DFT results

Q: What does r²SCAN give for ScIr2Sn2 in P-3m1?
A: The ρ_calc is 11.40 g/cm3, the atomization energy per atom is 5.57 eV per atom and the total DOS at the Fermi energy is 0.28 per eV per atom.

Task: estimate the r²SCAN result for CaRu2P2 in I4/mmm.
Answer: ρ_calc 6.25 g/cm3, E_compound − E_competing phases -160 meV per atom, atomization energy per atom 5.32 eV per atom and total DOS at the Fermi energy 0.25 per eV per atom

Q: What does r²SCAN give for LiMnGaAs2 in P-4m2?
A: The ρ_calc is 4.43 g/cm3 and the atomization energy per atom is 3.18 eV per atom.

Task: estimate the r²SCAN+D3 result for BaLaO2Br in I41/amd.
Answer: ρ_calc 5.35 g/cm3 and E_compound − E_competing phases 48 meV per atom

Task: estimate the r²SCAN result for Mg3Pd4Pt2Cu3 in P-4m2 (spin-restricted).
Answer: ρ_calc 10.50 g/cm3, atomization energy per atom 4.22 eV per atom and total DOS at the Fermi energy 0.21 per eV per atom

Task: estimate the r²SCAN+U result for RbFeCrF6 in I-4m2.
Answer: ρ_calc 3.94 g/cm3

Q: What does r²SCAN give for LiLaAu2 in Fm-3m?
A: The ρ_calc is 9.87 g/cm3, the E_compound − E_competing phases is 80 meV per atom, the atomization energy per atom is 3.78 eV per atom and the total DOS at the Fermi energy is 0.56 per eV per atom.

Task: estimate the r²SCAN result for BaSrBiScO6 in F-43m.
Answer: ρ_calc 6.64 g/cm3 and atomization energy per atom 5.37 eV per atom